| Crystal | Space group | Method | Remark | Result |
|---|---|---|---|---|
| chalcopyrite LiGaTe₂ | - | PBEsol | - | conventional cell volume (Z = 4) 469.7 Å³ |
| SrCaO₂ | P-4m2, no. 115 | rigid-ion Morse (force field) | - | unit cell volume (4 atoms) 82.78 Å³ |
| γ-Ta₅Si₃ | - | PET-OMat-S (machine-learned potential) | - | unit cell volume (16 atoms) 258.1 Å³; volume per atom 16.13 Å³ |
| MnRu₂Co | I4/mmm, no. 139 | PBEsol | not the ground state | unit cell volume 95.28 Å³; number of atoms in the cell 8 |
| FeS | I-4m2, no. 119 | r2SCAN | doubtful: it relaxed to a cell whose proportions differ from the given one's by over 8% | unit cell volume (Z = 2) 75.79 Å³ |
| WCo₂Cu | I4/mmm, no. 139 | r2SCAN | - | cell volume V (8 atoms) 93.23 Å³ |
| KNiSbBr₂Cl₄ | C2, no. 5 | HSE06 | - | volume of the conventional unit cell (Z = 2) 557.8 Å³ |
| rhombohedral NiS | - | PBE0 | - | unit cell volume (hexagonal axes) 266.6 Å³; number of formula units Z 9; volume per atom 14.81 Å³ |
| Hg₂Zn₃S₂Se₃ | R3m, no. 160 | PET-OMat-S (machine-learned potential) | - | cell volume V (hexagonal axes) 747.2 Å³; number of formula units Z 3 |
| ZrNi₂Si₂ | Fmmm, no. 69 | HSE06 | - | cell volume V 270.1 Å³; number of atoms in the cell 20 |
| Ti3PtGa2 | P4/mmm | r2SCAN | - | conventional cell volume 93.00 Å³; number of formula units Z 1 |
| Ga₂GeSiTe₂ | R3m, no. 160 | r²SCAN+rVV10 | - | volume of the conventional unit cell (hexagonal axes) 487.8 Å³; number of formula units Z 3; volume per atom 27.10 Å³ |
| TlTeI3 | P21/c | HSEsol | - | cell volume (Z = 4) 815.0 Å³ |
| Mg₂CdZnO₄ | R3m, no. 160 | PBEsol | - | unit cell volume (hexagonal axes) 248.2 Å³; number of formula units Z 3 |
| Eu2LuS3 | P-3m1 | r2SCAN | - | volume of the conventional unit cell (Z = 1) 137.2 Å³ |
| Nb5Au | P4/mmm | PET-OMat-S (machine-learned potential) | - | unit cell volume 109.7 Å³; number of formula units Z 1 |